{"compound": "hafnium niobium germanide Hf2NbGe2", "space_group": "P4/mbm, #127", "method": "r2SCAN meta-GGA", "unit-cell volume (10 atoms) [Å³]": 180.1}
{"compound": "PtNi", "space_group": "R-3m", "method": "GGA-PBEsol", "unit cell volume (hexagonal axes) [Å³]": 78.16, "number of formula units Z": 3}
{"compound": "perovskite ScVO3", "method": "r²SCAN+U", "unit-cell volume [Å³]": 206.6, "number of atoms in the cell": 20}
{"compound": "TiSi4C5", "space_group": "R3m, #160", "method": "PET-OMat-S+D3(BJ) (machine-learned potential)", "unit cell volume (hexagonal axes, Z = 3) [Å³]": 324.0}
{"compound": "copper gallium aluminum oxide Cu2GaAlO4", "space_group": "P-3m1, #164", "method": "GGA-PBE", "conventional cell volume (8 atoms) [Å³]": 86.43, "volume per atom [Å³]": 10.80}
{"compound": "Sr3WS6", "space_group": "C2/m", "method": "GGA-PBEsol", "volume of the unit cell (Z = 2) [Å³]": 495.7, "volume per atom [Å³]": 24.78}
{"compound": "Fe-Pt-Pd compound FePt6Pd", "space_group": "Pmm2, #25", "method": "EAM (force field)", "cell volume (Z = 1) [Å³]": 116.8, "volume per atom [Å³]": 14.60}
{"compound": "RbInSe2", "space_group": "I4/mcm", "method": "r2SCAN meta-GGA", "volume of the unit cell (Z = 4) [Å³]": 494.2}